Computed values

## Co5Rh2 [C2/c]
r2SCAN meta-GGA results
local magnetic moment on Rh: 0.88 μB